orthophosphoric acid (space group P21/c) by DFT-r2SCAN -> volume of the conventional unit cell 319.4 Å³, number of atoms in the cell 32
ScKS2 (space group R-3m) by DFT-r2SCAN -> conventional cell volume (hexagonal axes) 276.0 Å³, number of formula units Z 3
InCu2Zr (space group Fm-3m) by DFT-PBEsol -> unit-cell volume (16 atoms) 255.6 Å³, volume per atom 15.97 Å³
WC-type ZrSe (space group P-6m2) by PET-OMAD-S (machine-learned potential) -> volume of the conventional unit cell 38.87 Å³, number of atoms in the cell 2, volume per atom 19.43 Å³
CuBa2S3 (space group P-6) by SevenNet-0 (machine-learned potential) -> unit cell volume (Z = 1) 213.3 Å³
Ag5Ba (space group P6/mmm) by r2SCAN+rVV10 -> unit cell volume 132.8 Å³, number of formula units Z 1
SnAu3 (space group Pmmn) by DFT-r2SCAN -> volume of the unit cell 153.3 Å³, number of formula units Z 2, volume per atom 19.17 Å³
PtBrCl (space group Cm) by r2SCAN+rVV10 -> cell volume V (Z = 2) 147.5 Å³
Nb18Sb11Te31 (space group P3m1) by r2SCAN+rVV10 -> cell volume (Z = 1) 1438 Å³
triiron silicide (space group Fm-3m) by DFT-PBE -> unit cell volume (Z = 4) 175.8 Å³
BaAu2F12 (space group P-4m2) by PET-MAD-S 1.6+D3(BJ) (machine-learned potential) -> volume of the conventional unit cell 253.8 Å³, number of formula units Z 1
titanium monosilicide (space group Cmmm) by PET-OMat-S (machine-learned potential) -> unit cell volume (4 atoms) 58.46 Å³
L10 iron palladium (space group P4/mmm) by DFT-r2SCAN -> conventional cell volume (Z = 1) 27.38 Å³
PbSiC2 (space group P63mc) by DFT-PBE -> volume of the unit cell 116.4 Å³, number of formula units Z 2
CsNaZn2As2 (space group P4mm) by PET-OMat-S (machine-learned potential) -> conventional cell volume 163.3 Å³, number of formula units Z 1
PbSi2C2Sn (space group P3m1) by SevenNet-l3i5 (machine-learned potential) -> unit cell volume (Z = 1) 107.2 Å³
pyrochlore indium digermanate by MACE-MPA-0 (machine-learned potential) -> cell volume V (Z = 8) 961.4 Å³
RuTiBaO6 (space group P312) by DFT-r2SCAN -> cell volume V (Z = 1) 132.7 Å³
Al20V2Sc (space group Fd-3m) by DFT-r2SCAN -> unit cell volume (Z = 8) 2938 Å³
NiPdGe (space group Pmn21) by DFT-PBEsol -> unit-cell volume 157.8 Å³, number of atoms in the cell 12
GaInZnP4H4 (space group I-4) by DFT-HSE06 -> conventional cell volume 391.2 Å³, number of atoms in the cell 22, volume per atom 17.78 Å³
SmScCo4 (space group F-43m) by MACE-MPA-0 (machine-learned potential) -> cell volume 356.0 Å³, number of atoms in the cell 24, volume per atom 14.84 Å³
LaCa4Te5 (space group I4/m) by r2SCAN+rVV10 -> unit cell volume (Z = 2) 644.6 Å³
MgCd2ZnSi4As8 (space group P-4) by DFT-HSE06 -> volume of the unit cell 371.8 Å³, number of formula units Z 1, volume per atom 23.24 Å³
boron monophosphide (space group Fmm2) by vdW-DF-cx -> volume of the conventional unit cell 130.6 Å³, number of atoms in the cell 8, volume per atom 16.33 Å³
Al2PAs (space group I-42d) by PET-OMAD-S (machine-learned potential) -> unit-cell volume 345.8 Å³, number of formula units Z 4
MgNa4Te2Br2 (space group I4/mmm) by DFT (LDA) -> unit-cell volume 459.1 Å³, number of atoms in the cell 18
MoZrN (space group P4/nmm) by DFT-r2SCAN -> unit cell volume 80.76 Å³, number of atoms in the cell 6
W3N (space group P6322) by PET-OMat-S (machine-learned potential) -> cell volume V (8 atoms) 107.6 Å³
BaSbF (space group P21/m) by r2SCAN+rVV10 -> unit cell volume (Z = 2) 172.6 Å³
Pb3SnS4 (space group C2/m) by PET-MAD-S 1.6 (machine-learned potential) -> cell volume 420.6 Å³, number of atoms in the cell 16
W2MoGe2Si4 (space group Imm2) by PET-OMAD-S (machine-learned potential) -> unit cell volume (18 atoms) 249.2 Å³, volume per atom 13.84 Å³